Calculated properties

AgAuNa2Te2 (No. 38) by HSE06 hybrid DFT (remark: doubtful: it includes the strain energy of another functional's geometry) => energy of formation -0.62 eV per atom
S2Se2SnZr (No. 12), isolated sheet, 3 ML by HSE06+D3 => cleavage energy 0.22 J/m²
amorphous SiYON (23.7 at.% Si, 15.1 at.% Y, 43.4 at.% O and 17.7 at.% N) by r2SCAN+rVV10 (remark: a learned potential made the glass; this method failed its lab check; its conductivities tend to be low) => Allen-Feldman thermal conductivity (600 K) 0.952 W/(m K)
B4TiV3 (No. 25) by r2SCAN meta-GGA => resistivity at 300 K 15.4 μΩ cm
As3PS3Y8 (No. 166) by r2SCAN meta-GGA => energy of formation -1.90 eV per atom
Cl6InVY (No. 163) by HSE06 hybrid DFT => theoretical band gap 3.86 eV
SrPtCl6 (R-3m) by r2SCAN+rVV10 (remark: has imaginary modes; without LO-TO splitting) => top optical phonon 365 cm⁻¹
P-421c Pd4S(001) on R-3c Al2O3(11-23) by r2SCAN+rVV10 => shortest distance across 2.15 Å, interface dipole 0.38 eV
ordered In0.25Al0.75As (No. 215) by r2SCAN meta-GGA => specific heat at 300 K 0.364 J/(g K)
AgCuLaSi2 (No. 119) by r2SCAN meta-GGA => interband ε2 (3 eV) 14, interband ε2 (5 eV) 8.9
HoNiSi2 (Cmcm), (100) surface, ending in HoNiSi2 over HoNiSi2 by r2SCAN meta-GGA => work function 4.23 eV
Ca2Cu3Ga (No. 194) by r2SCAN meta-GGA (remark: metallic, and in good metals electrons carry most of the heat) => bulk over shear modulus 1.94, longitudinal sound speed 4.71 km/s, transverse sound speed 2.60 km/s, mean sound speed 2.90 km/s, Debye temperature 331 K, minimum lattice thermal conductivity 0.81 W/(m K)
Ca2Ga3Pt4Sc (No. 115) by r2SCAN meta-GGA => colour CIELAB (L*) 78, colour CIELAB (a*) 3, colour CIELAB (b*) 6, colour CIELAB (C*) 6
PbTe4Y5 (No. 71) by r2SCAN+rVV10 => bulk modulus 65 GPa
As3Na5Si (No. 14) by r2SCAN meta-GGA => electrons per atom (filled shells, Si 3p) 2.5, electrons per atom (filled shells, As 4s) 1.7, band centre from the valence band top (filled shells, As 4s) -9.73 eV, electrons per atom (filled shells, As 4p) 4.4, band centre from the valence band top (filled shells, As 4p) -1.59 eV
CsMnMo2O8 (No. 12) by r2SCAN+U => distance to the next valence band of its spin 0.97 eV